{"formula": "FeAsS", "sg": "P21/c", "case": "at 600 K", "xc": "r2SCAN", "cubic anharmonicity of the forces at classical thermal amplitudes as a percentage of the harmonic term": 16, "percentage share of four-phonon interactions in the scattering of heat-conducting phonons": 5, "percentage of κ_lat carried by phonon coherences": 1}
{"formula": "yttrium oxyselenide", "sg": "No. 164", "case": "T/K = 300", "xc": "r2SCAN", "cubic anharmonicity of the forces at classical thermal amplitudes as a percentage of the harmonic term": 14, "percentage share of four-phonon interactions in the scattering of heat-conducting phonons": 5, "percentage of κ_lat carried by phonon coherences": 1}
{"formula": "CuOSSc", "sg": "No. 166", "case": "T/K = 300", "xc": "r2SCAN", "cubic anharmonicity of the forces at classical thermal amplitudes as a percentage of the harmonic term": 18, "percentage share of four-phonon interactions in the scattering of heat-conducting phonons": 14, "percentage of κ_lat carried by phonon coherences": 11}
{"formula": "FeGaO6Ru", "sg": "No. 163", "case": "T/K = 300", "xc": "r2SCAN+U", "cubic anharmonicity of the forces at classical thermal amplitudes as a percentage of the harmonic term": 16, "percentage share of four-phonon interactions in the scattering of heat-conducting phonons": 4, "percentage of κ_lat carried by phonon coherences": 7}